{"formula": "Hg2TcF6", "sg": "P-1", "xc": "HSE06", "calculated least direct gap [eV]": 3.17}
{"formula": "Ba4Cu3TiO9", "sg": "Pm-3n", "xc": "r²SCAN+U", "calculated least direct gap [eV]": 1.37}
{"formula": "SrBi2ZrO6", "sg": "R3", "xc": "HSE06", "calculated least direct gap [eV]": 4.29, "calculated band gap with spin-orbit coupling [eV]": 3.53, "calculated least direct gap with spin-orbit coupling [eV]": 3.55}
{"formula": "SbO(SO4)F", "sg": "P21/c", "xc": "HSE06", "calculated least direct gap [eV]": 4.47}
{"formula": "KNaMoO4", "sg": "P3m1", "xc": "HSE06", "calculated least direct gap [eV]": 6.23, "calculated band gap with spin-orbit coupling [eV]": 6.17, "density [g/cm³]": 3.11, "energy above competing phases [meV/atom]": 28}
{"formula": "Bi4MgO8", "sg": "P1", "xc": "HSE06", "calculated least direct gap [eV]": 2.13, "calculated band gap with spin-orbit coupling [eV]": 2.03, "calculated least direct gap with spin-orbit coupling [eV]": 2.10}
{"formula": "ZnBr2", "sg": "I4_1/acd", "xc": "B3LYP", "remark": "it relaxed far from the starting structure", "calculated least direct gap [eV]": 5.00}
{"formula": "(NH4)2SO4", "sg": "Pna21", "xc": "HSE06", "calculated least direct gap [eV]": 7.26, "calculated band gap with spin-orbit coupling [eV]": 7.26}